DFT results

At the PBEsol+DMFT at 600 K, paramagnetic level, MnB4O7 (space group Cmcm) (double counting: following, bands: pbesol, kelvin: 600) shows a gap of the paramagnet by DMFT of 6.3 eV, a paramagnet's largest lasting local moment along one axis by DMFT of 4.87 μB and a largest instantaneous local moment along one axis by DMFT of 4.88 μB.